DFT results

Cu₂AgAu [Cm]; r2SCAN; E_above_hull 67 meV/atom; cohesive energy 3.50 eV per atom; N(EF) 0.29 per eV per atom; bare linear specific-heat coefficient γb 2.72 mJ/(mol K²); crystal density 12.42 g/cm3; E_form (SOC) 0.012 eV per atom
Ba₃Mg₄Sn₄ [Immm]; r2SCAN; E_above_hull 24 meV/atom; cohesive energy 2.98 eV per atom; N(EF) 0.11 per eV per atom; bare linear specific-heat coefficient γb 2.9 mJ/(mol K²); crystal density 4.83 g/cm3; E_form (SOC) -0.622 eV per atom
YFe₂GeC [Cmcm]; r2SCAN; E_above_hull 33 meV/atom; cohesive energy 5.36 eV per atom; N(EF) 0.26 per eV per atom; bare linear specific-heat coefficient γb 3.10 mJ/(mol K²); crystal density 6.67 g/cm3
Mg₄AuIn [Pmmm]; r2SCAN; E_above_hull 89 meV/atom; cohesive energy 2.36 eV per atom; N(EF) 0.35 per eV per atom; bare linear specific-heat coefficient γb 5.04 mJ/(mol K²); crystal density 5.10 g/cm3; E_form (SOC) -0.255 eV per atom